Computed values

We ran PBE+U on K2Fe2ZnO4 (C2/c) and found that its cell volume V (36 atoms) is 566.3 Å³.
When rock-salt GaN (Fm-3m) is calculated with r²SCAN, the unit-cell volume (Z = 4) is 75.40 Å³ and the volume per atom is 9.425 Å³.